| Crystal | Symmetry | Functional | Result |
|---|---|---|---|
| In1 Zn1 Zr4 | C2/m | r²SCAN | principal EFG component V_zz at the Zn site 6.25 ×10²¹ V/m²; η of the EFG at Zn 0.40; size of the Zn NMR quadrupolar coupling C_Q 18.4 MHz; highest NQR transition frequency for Zn 5.37 MHz; principal EFG component V_zz at the In site 7.17 ×10²¹ V/m²; η of the EFG at In 0.47 |
| Ac1 Cs1 Ge1 S4 | P2_1/m | r2SCAN+rVV10 | principal EFG component V_zz at the Cs site 5.63 ×10²¹ V/m²; η of the EFG at Cs 0.71; size of the Cs NMR quadrupolar coupling C_Q 0.467 MHz; highest NQR transition frequency for Cs 0.095 MHz; principal EFG component V_zz at the Ac site -18.2 ×10²¹ V/m²; η of the EFG at Ac 0.83 |
| Ca1 In3 Pd4 Sr2 | P-4m2 | r²SCAN | principal EFG component V_zz at the Sr site 1.22 ×10²¹ V/m²; η of the EFG at Sr 0.89; size of the Sr NMR quadrupolar coupling C_Q 9.01 MHz; highest NQR transition frequency for Sr 1.40 MHz; principal EFG component V_zz at the Ca site 3.00 ×10²¹ V/m²; η of the EFG at Ca 0.00 |
| Ba1 Pt4 Sr1 | F-43m | r²SCAN | principal EFG component V_zz at the Ba site 0.00 ×10²¹ V/m²; principal EFG component V_zz at the Sr site 0.00 ×10²¹ V/m² |
| Ga1 Ir5 Zr2 | Pbam | r²SCAN | principal EFG component V_zz at the Zr site -1.81 ×10²¹ V/m²; η of the EFG at Zr 0.68; size of the Zr NMR quadrupolar coupling C_Q 7.71 MHz; highest NQR transition frequency for Zr 2.15 MHz; principal EFG component V_zz at the Ga site -4.24 ×10²¹ V/m²; η of the EFG at Ga 0.47 |
| Ba3 In1 Sn8 | P3m1 | r²SCAN | principal EFG component V_zz at the In site -2.69 ×10²¹ V/m²; η of the EFG at In 0.00; size of the In NMR quadrupolar coupling C_Q 50.3 MHz; highest NQR transition frequency for In 8.38 MHz |
| Cr2 La2 N1 Si2 | C2/m | r²SCAN | principal EFG component V_zz at the La site 5.53 ×10²¹ V/m²; η of the EFG at La 0.71; size of the La NMR quadrupolar coupling C_Q 27.5 MHz; highest NQR transition frequency for La 5.59 MHz; principal EFG component V_zz at the Cr site -2.90 ×10²¹ V/m²; η of the EFG at Cr 0.76 |
| C4 Ti2 V3 | C2/m | r²SCAN | principal EFG component V_zz at the Ti site -3.93 ×10²¹ V/m²; η of the EFG at Ti 0.54; size of the Ti NMR quadrupolar coupling C_Q 23.5 MHz; highest NQR transition frequency for Ti 4.87 MHz |
| Na2Cu(CO3)2·3H2O | P21/c | r2SCAN+U+rVV10 | principal EFG component V_zz at the Cu site -16.4 ×10²¹ V/m²; η of the EFG at Cu 0.17; size of the Cu NMR quadrupolar coupling C_Q 87.5 MHz; highest NQR transition frequency for Cu 43.9 MHz |
| Al3 Cu1 Hf2 Ir2 Zr1 | Amm2 | r²SCAN | principal EFG component V_zz at the Zr site 8.02 ×10²¹ V/m²; η of the EFG at Zr 0.10 |
| Nb2Ni3Ru3 | Pmmm | r²SCAN | principal EFG component V_zz at the Nb site 0.41 ×10²¹ V/m²; η of the EFG at Nb 0.52; size of the Nb NMR quadrupolar coupling C_Q 3.20 MHz; highest NQR transition frequency for Nb 0.522 MHz |
| Sr2Bi2O5 | P21/c | r²SCAN | principal EFG component V_zz at the Sr site -6.15 ×10²¹ V/m²; η of the EFG at Sr 0.29; size of the Sr NMR quadrupolar coupling C_Q 45.3 MHz; highest NQR transition frequency for Sr 7.50 MHz; principal EFG component V_zz at the Bi site -64.1 ×10²¹ V/m²; η of the EFG at Bi 0.60 |